Nb2W2TiC5 (P3m1, no. 156) was studied in r²SCAN, where its volume per atom equals 10.9 Å³ per atom.
A Zr dopant on an Y site in Y2OS2 (P2_1/c, no. 14) (Wyck. 4e, frac. coords 0.08 0.14 0.32, defect's lowest-energy growth limit) was studied in r2SCAN with HSE06 band edges (remark: further charges may be stable), where its E_f(q = +1, EF = E_VBM) equals -2.08 eV and its E_f(q = 0, EF = E_VBM) equals 0.69 eV.
Within r2SCAN+U shifted to the HSE06 gap, Sr2La2Cr3MoO12 (C2/m, no. 12) is found to have a calculated optical absorption onset relative to Eg of 0.87 eV, an absorption coefficient at 589 nm from direct transitions of 0.48 per μm and a limiting efficiency of a 0.5-micrometre-thick solar cell based on the direct absorption spectrum of 11.2 %.
MoCr2C (Cmcm, no. 63) was studied in r²SCAN, where its formation enthalpy equals 0.08 eV/atom.
Ag4Au5 (I4/mmm, no. 139) was studied in r²SCAN, where its L* value equals 92, its CIE a* equals -1, its b* value equals 23 and its C* (CIELAB color) equals 23.
Within r2SCAN+U, Ba2MgFe2B2P4O18 (P1, no. 1) is found to have an electron band mass of 16.00 m0.
Within PET-OMAD-S (machine-learned potential), Ba2SrMg2As4 (C2/m) is found to have a volume per atom of 27.7 Å³ per atom.
Within HSE06 with spin–orbit coupling, hole carriers in Ta3S5 (P1, no. 1) is found to have an absolute Seebeck coefficient S(T = 300 K) at doping level N = 1e+18 cm⁻³ of 4 μV K⁻¹, an absolute Seebeck coefficient S(T = 300 K) at doping level N = 1e+19 cm⁻³ of 19 μV K⁻¹, an absolute Seebeck coefficient S(T = 300 K) at doping level N = 1e+20 cm⁻³ of 70 μV K⁻¹ and an absolute Seebeck coefficient S(T = 300 K) at doping level N = 1e+21 cm⁻³ of 26 μV K⁻¹.
Within the Boltzmann equation for a metal (on r2SCAN's electron-phonon coupling, with PBEsol's spin-orbit correction), Ir3Zn5 (Cmmm, no. 65) is found to have an electron MFP at 300 K (r²SCAN, incl. SOC correction if any) of 7.1 nm, a phonon-limited electrical resistivity at 300 K (r2SCAN, including any spin-orbit correction) of 24.00 μΩ·cm, a r2SCAN resistivity of a square wire of width 8 nm at 300 K, including any spin-orbit correction of 35.2 μΩ·cm, a Drude scattering time τ at 300 K of 12.7 fs, a r2SCAN electrical resistivity anisotropy ratio (max/min, including any SOC correction) of 1.51 and a phonon-limited resistivity at 300 K along the most conductive direction (r2SCAN, with any spin-orbit correction) of 20.70 μΩ·cm.
Within r²SCAN, neutral antisite Pt on the Ca sublattice (20-fold site) in Ca3Pt7Al2 (C2/m, no. 12) (vs. pure elements, 36 atoms/cell) is found to have a formation enthalpy of 2.34 eV.
Rb2SrCaAs2 (P-4m2, no. 115) was studied in r²SCAN, where its directional harmonic mean hole mass ⟨1/mh*⟩⁻¹ equals 1.096 m0, its VRH shear modulus G equals 9.70 GPa, its VRH-averaged elastic modulus E equals 25.25 GPa, its elastic constant C11 equals 42.31 GPa, its elastic constant C12 equals 5.20 GPa and its elastic constant C13 equals 15.11 GPa.
A neutral vacant Cr site in FrK2CrO4 (I-42m, no. 121) (vs. pure elements, 32 atoms/cell) was studied in r²SCAN, where its formation enthalpy equals 11.56 eV.
Within r²SCAN, LaMg4Ni2 (P42/mnm) is found to have an EFG tensor eigenvalue Vzz for La of 9.03 ×10²¹ V/m², an EFG asymmetry (La) of 0.31, a magnitude of e²qQ/h at the La site of 45.0 MHz, a highest nuclear quadrupole resonance frequency of lanthanum of 9.55 MHz, an EFG tensor eigenvalue Vzz for Mg of -1.39 ×10²¹ V/m² and an EFG asymmetry (Mg) of 0.49.
Within r²SCAN, CsRb3Hg2Sn2 (Pm) is found to have a Hg–Sn nearest-neighbor distance of 2.77 angstrom, a Rb–Sn nearest-neighbor distance of 3.86 angstrom, a Cs–Rb nearest-neighbor distance of 3.88 angstrom, a Rb–Hg nearest-neighbor distance of 3.88 angstrom and a NN Rb–Rb separation of 3.89 angstrom.
K6Te2Se (Immm, no. 71) was studied in HSE06, where its calculated band-gap energy equals 2.93 eV.
Within r²SCAN, Ag8Zn2In (C2/m, no. 12) is found to have an Ag–Zn nearest-neighbor distance of 2.75 angstrom and an Ag–In nearest-neighbor distance of 2.87 angstrom.